Computed values

Compound, Space group, Functional, Result
PdNi3, P4/mmm, EAM (force field), cell volume V 48.06 Å³; number of atoms in the cell 4
Li2RaGeSe4, I-42m, GGA-PBEsol, unit cell volume 415.2 Å³; number of atoms in the cell 16
vanadium aluminium carbide MAX phase, -, r²SCAN, conventional cell volume (Z = 2) 95.24 Å³
CuBiTe2, R3m, GGA-PBEsol, volume of the conventional unit cell (hexagonal axes) 377.1 Å³; number of atoms in the cell 12; volume per atom 31.42 Å³
Rh2InAl, Fm-3m, r²SCAN, unit cell volume 238.7 Å³; number of formula units Z 4
(As2H4)(H2S)6(As4S4)4, P-1, r2SCAN+rVV10, unit cell volume 1184 Å³; number of atoms in the cell 56
Ca5La5Ge6, Amm2, r²SCAN, unit cell volume 935.4 Å³; number of formula units Z 2
PbFe2O4, Ama2, r2SCAN+U, unit-cell volume 439.3 Å³; number of formula units Z 4; volume per atom 15.69 Å³
ordered Sn0.2Si0.8C, R3m, PET-MAD-S 1.6 (machine-learned potential), "cell volume (hexagonal axes, 30 atoms) 344.4 Å³"
ZnAs2, Pna21, HSE, unit cell volume 282.8 Å³; number of atoms in the cell 12
Co2Pt, Cmcm, r²SCAN, cell volume V (12 atoms) 149.2 Å³
zinc-blende tin monocarbide, -, GGA-PBEsol, unit cell volume 127.6 Å³; number of atoms in the cell 8
TaMoSi2, Pmm2, MS1, volume of the conventional unit cell 60.27 Å³; number of atoms in the cell 4
Cs2CuInBr6, P4/mmm, HSEsol, volume of the unit cell (10 atoms) 307.3 Å³
Pb2SnSiAs4, I-4, HISS, cell volume 437.5 Å³; number of formula units Z 2; volume per atom 27.34 Å³
TaWSi3C5, P3m1, r²SCAN, unit cell volume (10 atoms) 116.0 Å³
copper, Fm-3m, GGA-PBEsol, volume of the conventional unit cell 45.20 Å³; number of atoms in the cell 4; volume per atom 11.30 Å³
SrCaF4, P4/nmm, vdW-DF-cx, cell volume V 179.3 Å³; number of formula units Z 2
cobalt monosilicide, C2/m, GGA-PBEsol, unit cell volume 183.9 Å³; number of atoms in the cell 16
ScPdGa5, P4/mmm, r²SCAN, volume of the unit cell (7 atoms) 120.2 Å³; volume per atom 17.18 Å³
Ba2Al3Ge, Pmm2, r²SCAN, cell volume (6 atoms) 180.7 Å³
SrCaP, P2/m, r2SCAN+rVV10, conventional cell volume (6 atoms) 229.9 Å³; volume per atom 38.32 Å³
Fe8O9, P1, r2SCAN+U, volume of the unit cell 180.4 Å³; number of formula units Z 1
SiGe3S8, C2, SevenNet-l3i5 (machine-learned potential), cell volume V 584.8 Å³; number of formula units Z 2; volume per atom 24.36 Å³